First-principles data

r²SCAN predicts that CuSmS2 (space group P21/c) has a heat of formation of -1.62 eV atom⁻¹.
PBEsol gives Y2PoS (space group R-3m) a heat of formation of -1.62 eV atom⁻¹.